{"formula": "cubic ReNiBi", "sg": "F4̄3m", "xc": "PBEsol", "remark": "another spin order may be lower", "magnetic moment per formula unit [μB]": 2.75}
{"formula": "α-Mn₃O₄", "xc": "PBE+D3", "remark": "D3 may have made this false; in its own antiferromagnetic order", "magnetic moment per formula unit [μB]": 0.00}
{"formula": "rhombohedral MnBO₃", "sg": "R3̄", "xc": "r2SCAN", "remark": "the magnetic order is undecided", "magnetic moment per formula unit [μB]": 1.0}
{"formula": "Lu2Zr3Pt3", "sg": "Ama2", "xc": "r2SCAN", "magnetic moment per formula unit [μB]": 0.00}
{"formula": "cubic WBe₂", "sg": "Fd3̄m", "xc": "PBE", "magnetic moment per formula unit [μB]": 0.00}
{"formula": "KNaMnO2", "sg": "C2/c", "xc": "r2SCAN+U", "magnetic moment per formula unit [μB]": 0.00}
{"formula": "monoclinic MnTeO₄", "sg": "P2/c", "xc": "r2SCAN+U", "magnetic moment per formula unit [μB]": 0.00}
{"formula": "hexagonal Cd₂MnS₃", "sg": "P6₃mc", "xc": "HISS", "remark": "not the ground state", "magnetic moment per formula unit [μB]": 5.00}
{"formula": "monoclinic Zr₂Se₂S", "sg": "C2/m", "xc": "r2SCAN+rVV10", "magnetic moment per formula unit [μB]": 0.00}
{"formula": "hexagonal La₂Ac₃Te₃", "sg": "P6₃/mcm", "xc": "r2SCAN+rVV10", "magnetic moment per formula unit [μB]": 0.00}
{"formula": "monoclinic InTi₂Br₈", "sg": "C2/m", "xc": "r2SCAN+U+rVV10", "magnetic moment per formula unit [μB]": 0.00}
{"formula": "orthorhombic MgGaCrS₄", "sg": "Imma", "xc": "r2SCAN", "magnetic moment per formula unit [μB]": 0.00}